DFT results

Formula & Space group & System & Method & Result \\
\hline
Nb3Br8 & P-3m1 & sheet, 2 layers & PBEsol+DMFT & Sommerfeld coefficient 37.67 mJ/(mol K²) \\
defect chalcopyrite HgAl$_2$Se$_4$ & - & - & GGA-PBEsol & mean coefficient of linear thermal expansion at room temperature 8.259 ppm/K; Grüneisen parameter at room temperature 0.600; molar heat capacity at constant pressure and 300 K 161.77 J/(mol K); entropy at 298.15 K 256.20 J/(mol K) \\
tetragonal Nb$_5$Mo$_4$Co (110) surface & P4/mmm, #123 & 4.5 Å film & PBEsol+DMFT & Sommerfeld coefficient 31.10 mJ/(mol K²) \\
hexagonal Sc$_2$N & P6$_3$mc, #186 & - & r²SCAN & energy above the convex hull 51 meV/atom; cohesive energy E$_c$ 5.70 eV/atom; density of states at the Fermi level 0.36 per eV per atom; Sommerfeld constant without mass enhancement 2.55 mJ/(mol K²); D$_{calc}$ 3.58 g cm⁻³ \\
Sc12Ni6Si & Im-3 & - & r²SCAN & energy above the convex hull 35 meV/atom; cohesive energy E$_c$ 4.65 eV/atom; density of states at the Fermi level 1.17 per eV per atom; Sommerfeld constant without mass enhancement 52.4 mJ/(mol K²); D$_{calc}$ 4.29 g cm⁻³ \\
BaCa6Mg6 & Immm & - & r²SCAN & energy above the convex hull 46 meV/atom; cohesive energy E$_c$ 1.95 eV/atom; density of states at the Fermi level 0.90 per eV per atom; Sommerfeld constant without mass enhancement 27.7 mJ/(mol K²); D$_{calc}$ 1.95 g cm⁻³ \\
orthorhombic Cs$_2$HgPb & Cmcm, #63 & - & r²SCAN & heat capacity C$_v$ at 50 K 83.2 J/(mol K); heat capacity C$_v$ at 100 K 94.8 J/(mol K); heat capacity C$_v$ at 200 K 98.4 J/(mol K); heat capacity C$_v$ at 298 K 99.2 J/(mol K); heat capacity C$_v$ at 600 K 99.6 J/(mol K); heat capacity C$_v$ at 1000 K 99.6 J/(mol K) \\
orthorhombic TaCo$_5$ & Cmmm, #65 & - & PBEsol+DMFT & Sommerfeld coefficient 56.322 mJ/(mol K²) \\
orthorhombic BaSrMgSbAs & Cmc2$_1$, #36 & - & r2SCAN+rVV10 & heat capacity C$_v$ at 50 K 54.5 J/(mol K); heat capacity C$_v$ at 100 K 94.0 J/(mol K); heat capacity C$_v$ at 200 K 115.0 J/(mol K); heat capacity C$_v$ at 298 K 120.0 J/(mol K); heat capacity C$_v$ at 600 K 123.5 J/(mol K); heat capacity C$_v$ at 1000 K 124.5 J/(mol K) \\
rhombohedral LaAlO3 & R-3c & - & r2SCAN, harmonic & upper-to-lower edge frequency ratio of the lowest phonon band gap (r2SCAN, 1 if no gap) 1.02; ZPVE (r²SCAN) 69.6 meV/atom; vibrational entropy S$_{vib}$ at 298 K (r2SCAN) 90.0 J/(mol K) \\
tetragonal Ni$_2$Cu & I4$_1$/amd, #141 & - & PBEsol+DMFT & Sommerfeld coefficient 28.500 mJ/(mol K²) \\
ZrNbAl & P63/mmc & - & PET-MAD, harmonic, on a structure that the potential relaxed and DFT didn't & MLIP ratio of the top to the bottom of the first phonon gap (1 if gapless) 1.47; MLIP zero-point energy E$_{ZPE}$ 37.6 meV/atom; vibrational entropy at 298 K by a learned potential 87.6 J/(mol K) \\